HfMo2PtS8 in C2/m | DFT-r2SCAN | elastic Debye temperature: 277.9 K
MgHfPtZn in F-43m | DFT (LDA) | formation energy: -0.66 eV/atom
KCeHgCl6 in P-31c | r2SCAN+rVV10 | mean Bader basin volume (K): 21.7 Å³ | mean Bader basin volume (Ce): 20.1 Å³ | mean Bader basin volume (Hg): 19.8 Å³ | mean Bader basin volume (Cl): 35.2 Å³
C54 TiGe2 in Fddd | DFT-r2SCAN | formation energy: -0.39 eV/atom
Na2AuSb in Cmcm | phonons at Γ and the response to a field (r2SCAN) | static permittivity, as AMSET was given it: 20.7 | polar phonon's effective energy: 17 meV
YCo2B2C in I4/mmm | DFT-r2SCAN | colour CIELAB (L*): 81 | colour CIELAB (a*): -2 | colour CIELAB (b*): 4 | colour CIELAB (C*): 5
Li2TlInCl6 in R-3 | r2SCAN+rVV10 | field gradient Vzz (In): 1.11 ×10²¹ V/m² | field gradient's asymmetry (In): 0.00 | quadrupole coupling size (In): 20.7 MHz | highest NQR line (In): 3.46 MHz | field gradient Vzz (Cl): 10.0 ×10²¹ V/m² | field gradient's asymmetry (Cl): 0.15
Sr2SnO4 in P42/ncm | DFT-r2SCAN | electrons per atom (filled shells, Sn 5s): 0.6 | band centre from the valence band top (filled shells, Sn 5s): -6.18 eV | electrons per atom (filled shells, Sn 5p): 0.9 | band centre from the valence band top (filled shells, Sn 5p): -3.38 eV | electrons per atom (filled shells, O 2p): 5.2 | band centre from the valence band top (filled shells, O 2p): -1.38 eV